## β-Ga2O3 (C2/m), S on O's site next to a vacancy of O
DFT-HSE06 results
metastable charge-state transition level (4+/3+) referenced to the VBM: 2.10 eV
metastable charge-state transition level (4+/3+) under the CBM: 2.09 eV
metastable charge-state transition level (3+/2+) referenced to the VBM: 0.13 eV
metastable charge-state transition level (3+/2+) under the CBM: 4.06 eV
metastable charge-state transition level (2+/+) referenced to the VBM: 3.58 eV
metastable charge-state transition level (2+/+) under the CBM: 0.60 eV